First-principles data

crystal	space group	theory	net magnetic moment (non-collinear calculation) [μB per formula unit]
rhombohedral Tc₆Ti₂Mn₃Cu₃Ca₂O₂₄	R3̄	r2SCAN+U, by a search for non-collinear orders	9.06